DFT results

When Sn<sub>5</sub>As<sub>4</sub>P in I4/mmm, tetragonal is calculated with r²SCAN, the average atomic basin volume of tin from Bader analysis is 21.4 Å3, the average atomic basin volume of arsenic from Bader analysis is 25.4 Å3 and the average atomic basin volume of phosphorus from Bader analysis is 24.5 Å3.
We ran r²SCAN+U on Li2CuRhF8 in Cmmm and found that its average atomic basin volume of lithium from Bader analysis is 3.0 Å3, its average atomic basin volume of copper from Bader analysis is 9.3 Å3, its average atomic basin volume of rhodium from Bader analysis is 10.4 Å3 and its average atomic basin volume of fluorine from Bader analysis is 13.3 Å3.